Simulation summary

1. Cd2CuP2O8 (P-1): SevenNet-l3i5 (machine-learned potential) unit cell volume 172.6 Å³, number of formula units Z 1
2. HgGeF6 (R-3): DFT-r2SCAN volume of the unit cell (hexagonal axes, Z = 3) 321.6 Å³